Computed values

- ScHfCuGa (F-43m): MACE-MPA-0 (machine-learned potential) volume of the conventional unit cell 283.4 Å³, number of formula units Z 4, volume per atom 17.71 Å³
- orthorhombic NaGaSSe (I2_12_12_1): HSE06 hybrid DFT cell volume (16 atoms) 395.4 Å³
- Au2CdSnS3Te (Cm): WC unit-cell volume (Z = 2) 404.1 Å³, volume per atom 25.26 Å³
- orthorhombic SnGeSi14 (Amm2): GFN1-xTB (tight binding) volume of the conventional unit cell 723.8 Å³, number of atoms in the cell 32, volume per atom 22.62 Å³
- trigonal LiAgCu (P3m1): SevenNet-l3i5 (machine-learned potential) unit cell volume (3 atoms) 44.70 Å³, volume per atom 14.90 Å³
- Ge2TeS (P4/mmm): DFT (PBE) cell volume V 96.17 Å³, number of formula units Z 1
- orthorhombic PrPS (Pnma): r2SCAN meta-GGA unit-cell volume 543.1 Å³, number of formula units Z 8
- tetragonal Li2ICl (P4/mmm): PET-OMAD-S (machine-learned potential) conventional cell volume 86.09 Å³, number of atoms in the cell 4
- trigonal CoNiCu (P3m1): SevenNet-0 (machine-learned potential) unit cell volume (3 atoms) 33.84 Å³, volume per atom 11.28 Å³
- monoclinic Li5BiO5 (C2/m): r2SCAN meta-GGA unit cell volume (Z = 2) 231.2 Å³
- orthorhombic palladium monogermanide: DFT (PBE) volume of the unit cell 132.4 Å³, number of formula units Z 4
- tetragonal InAlB2N4 (I-42m): r2SCAN meta-GGA cell volume 144.5 Å³, number of formula units Z 2, volume per atom 9.033 Å³
- monoclinic C10H5BrCl2N2 (P2_1): r2SCAN+rVV10 conventional cell volume 512.0 Å³, number of atoms in the cell 40, volume per atom 12.80 Å³
- tetragonal Mg5Sc3 (I4/mmm): r2SCAN meta-GGA unit cell volume 366.3 Å³, number of formula units Z 2, volume per atom 22.89 Å³
- orthorhombic CdZn2S3 (Cmc2_1): HSE06 hybrid DFT cell volume V (24 atoms) 519.6 Å³
- tetragonal TaNb3S2 (P4mm): r2SCAN+rVV10 cell volume V 102.1 Å³, number of formula units Z 1